Computed values

We ran PET-MAD-S 1.6 (machine-learned potential) on MgZn3Se3Te [P3m1] and found that its cell volume (8 atoms) is 200.7 Å³.
When AgCu7 [Fm-3m] is calculated with GFN1-xTB (tight binding), the volume of the unit cell (Z = 4) is 466.1 Å³ and the volume per atom is 14.57 Å³.
We ran PBEsol on V3W [Fm-3m] and found that its cell volume is 217.6 Å³, its number of formula units Z is 4 and its volume per atom is 13.60 Å³.
When F8FeSb2 [C2/m] is calculated with HSE06, the cell volume (Z = 2) is 347.1 Å³ and the volume per atom is 15.78 Å³.
We ran PET-OMat-S (machine-learned potential) on Fe2SiSn [P-6m2] and found that its conventional cell volume is 181.7 Å³ and its number of formula units Z is 3.
When N6TiVZr4 [Amm2] is calculated with r2SCAN, the cell volume V is 266.4 Å³, the number of atoms in the cell is 24 and the volume per atom is 11.10 Å³.
When IrO4Rb4 [C2/m] is calculated with r2SCAN, the unit cell volume (18 atoms) is 385.9 Å³.
When Ag2Cu3O6 [C2/m] is calculated with r2SCAN, the cell volume (Z = 2) is 262.5 Å³.
When CrCoPd6 [P4/mmm] is calculated with HSE03 (remark: not the ground state; doubtful), the unit cell volume is 119.0 Å³ and the number of atoms in the cell is 8.
When Mg2Te3Zn [P-3m1] is calculated with TM, the unit cell volume (Z = 1) is 147.7 Å³.
When MoS4Sn [P-6m2] is calculated with optB88-vdW, the conventional cell volume (Z = 1) is 123.5 Å³.
When Y3Pd4Si4 [Immm] is calculated with r2SCAN, the cell volume (22 atoms) is 408.5 Å³ and the volume per atom is 18.57 Å³.
We ran r2SCAN on Rb2Sb2STe2Se [P1] and found that its unit cell volume is 317.5 Å³ and its number of atoms in the cell is 8.
We ran PBEsol on AlCo4GaZr4 [C2/m] (remark: doubtful: it relaxed to a cell whose proportions differ from the given one's by over 8%) and found that its volume of the conventional unit cell is 308.7 Å³ and its number of formula units Z is 2.
We ran r²SCAN+rVV10 on As2Ca2Mn [Ibam] and found that its unit cell volume (Z = 4) is 474.4 Å³.
We ran r2SCAN on Ag2Au6Cu [C2/m] and found that its unit-cell volume (Z = 2) is 303.5 Å³.